Computed values

Q: What does r2SCAN with independent particles and HSE06's gap, at 1064 nm give for KAg2PS4 (No. 121) (gap: HSE06, wavelength: 1064, thickness: 500)?
A: The n at 1064 nm (for ħω < direct Eg) is 2.33 and the optical birefringence at λ = 1064 nm (provided ħω is below the direct bandgap) is 0.139.